compound  space group  functional  specific heat cv at 298 K [J g⁻¹ K⁻¹]
ZnCoCr4O8  F-43m  r2SCAN+U  0.548
Tl₂PaBr₆ (thallium protactinium bromide)  #14  r2SCAN+rVV10  0.197